First-principles data

We ran DFT-r2SCAN on rhombohedral Li4YbAs2 (R-3m, #166) and found that its volume of the conventional unit cell (hexagonal axes, 21 atoms) is 367.7 Å³.
We ran r2SCAN+rVV10 on wolframite-type magnesium molybdate and found that its unit cell volume is 129.4 Å³ and its number of formula units Z is 2.
When triclinic Sr22Nb10O47 (P1, #1) is calculated with DFT-r2SCAN, the cell volume V is 1222 Å³ and the number of formula units Z is 1.
We ran DFT (LDA) on rhombohedral TaRe3S4Te4 (R3m, #160) and found that its cell volume (hexagonal axes) is 757.6 Å³, its number of atoms in the cell is 36 and its volume per atom is 21.05 Å³.
When monoclinic AuCd2InSe4 (Cm, #8) is calculated with vdW-DF-C09, the unit cell volume is 443.8 Å³ and the number of formula units Z is 2.
We ran DFT (LDA) on orthorhombic HfPdNiCu (Pmmm, #47) and found that its unit cell volume is 54.43 Å³ and its number of atoms in the cell is 4.
When GdTaSi (P4/nmm) is calculated with DFT-r2SCAN, the cell volume V (6 atoms) is 126.1 Å³.
When monoclinic MnCu2SnTe3Se (Cm, #8) is calculated with DFT-r2SCAN, the unit-cell volume (16 atoms) is 446.0 Å³.
We ran SevenNet-l3i5 (machine-learned potential) on CuPt-ordered Ga2PAs (R3m) and found that its volume of the unit cell (hexagonal axes, 12 atoms) is 265.6 Å³ and its volume per atom is 22.13 Å³.
When trigonal SiGe (P3m1, #156) is calculated with GFN1-xTB (tight binding), the volume of the unit cell is 184.9 Å³ and the number of formula units Z is 4.
When WSTe (Imm2) is calculated with PET-OMAD-S+D3(BJ) (machine-learned potential), the unit cell volume (Z = 8) is 473.2 Å³.
When GaSI (Pca21) is calculated with HSE06+D3, the conventional cell volume is 349.3 Å³ and the number of atoms in the cell is 12.
When Li2Cd2Se3 (P42/nmc) is calculated with DFT-r2SCAN, the volume of the unit cell is 339.6 Å³ and the number of formula units Z is 2.
We ran GAM on TaRh2 (Cmmm) and found that its unit cell volume is 182.8 Å³ and its number of atoms in the cell is 12.
When Ba3MgSb2O9 (P63/mmc) is calculated with DFT-r2SCAN, the volume of the conventional unit cell (30 atoms) is 429.9 Å³.
When zinc-blende HgSe (F-43m) is calculated with DFT-PBEsol, the volume of the conventional unit cell (8 atoms) is 230.6 Å³.
When Mg3TiNi2 (Fd-3m) is calculated with DFT-PBE, the unit cell volume is 1564 Å³ and the number of formula units Z is 16.
When TiTaC2 (P4/mmm) is calculated with DFT-r2SCAN, the unit cell volume is 42.62 Å³ and the number of formula units Z is 1.
We ran r2SCAN+D3(BJ) on monoclinic SbAlI6 (C2/m, #12) and found that its unit cell volume (32 atoms) is 1377 Å³.
We ran DFT-r2SCAN on tetragonal Be3Al2P4 (I-42m, #121) and found that its unit-cell volume (18 atoms) is 293.9 Å³ and its volume per atom is 16.33 Å³.
When trigonal Sc4C2F3 (P-3m1, #164) is calculated with rVV10, the conventional cell volume (9 atoms) is 119.2 Å³.
When rhombohedral InAu2Sb (R-3m, #166) is calculated with WC, the volume of the conventional unit cell (hexagonal axes, Z = 3) is 268.9 Å³ and the volume per atom is 22.41 Å³.
When monoclinic MgCd4HgSeS5 (Cm, #8) is calculated with AM05, the cell volume is 612.9 Å³ and the number of formula units Z is 2.
We ran TPSS on half-Heusler MgAuSn (F-43m, #216) and found that its unit cell volume is 271.6 Å³ and its number of formula units Z is 4.